DFT results

- InGaSe2 (Cm): LDA cell volume per atom 23 Å³ per atom
- Mg6AgAl (I4/mmm): r2SCAN cell volume per atom 21 Å³ per atom